First-principles data

Zn3AsBr3 (Pm); PET-OMAD-S+D3(BJ) (machine-learned potential); cell volume: 178.2 Å³; number of atoms in the cell: 7; volume per atom: 25.46 Å³
hexagonal-diamond Ge; r²SCAN; volume of the conventional unit cell: 91.39 Å³; number of atoms in the cell: 4
B2 Ba1 Na4 O30 Si10 Ti2 (#2); r2SCAN+rVV10; volume of the conventional unit cell (Z = 1): 584.6 Å³
Cs1 H4 Mg1 Rb1 (#63); r²SCAN; volume of the unit cell: 519.6 Å³; number of atoms in the cell: 28
Cd1 F3 H1 (#14); r²SCAN; unit-cell volume: 217.6 Å³; number of formula units Z: 4
InGaAl2O6 (R3); MACE-MPA-0 (machine-learned potential); volume of the unit cell (hexagonal axes): 301.5 Å³; number of formula units Z: 3; volume per atom: 10.05 Å³
Al1 In2 N8 Sc2 Y3 (#10); MACE-MPA-0 (machine-learned potential); unit-cell volume: 203.4 Å³; number of formula units Z: 1
B6 Ce1 (#221); vdW-DF-cx; unit cell volume (Z = 1): 69.37 Å³
Cl6 Cu1 Li1 Pd1 (#102); r²SCAN; cell volume V: 379.4 Å³; number of formula units Z: 2
Ir2 Sn2 Zn1 (#164); r²SCAN; unit cell volume (5 atoms): 90.42 Å³; volume per atom: 18.08 Å³
Co1 O8 W2 Y1 (#1); r2SCAN+U; conventional cell volume: 285.1 Å³; number of formula units Z: 2
In1 Lu2 N3 (#164); GGA-PBEsol; cell volume V (6 atoms): 77.64 Å³; volume per atom: 12.94 Å³
S1 Se4 Zn5 (#160); GGA-PBEsol; cell volume (hexagonal axes): 651.1 Å³; number of atoms in the cell: 30
Li2 O6 Sn1 Te1 (#146); revTPSS; cell volume (hexagonal axes): 314.9 Å³; number of formula units Z: 3
1T-SnSe₂; MACE-MPA-0+D3(BJ) (machine-learned potential); unit cell volume: 77.26 Å³; number of formula units Z: 1; volume per atom: 25.75 Å³
Ge2 Ru2 Th1 (#139); rev-vdW-DF2; unit-cell volume (10 atoms): 182.0 Å³; volume per atom: 18.20 Å³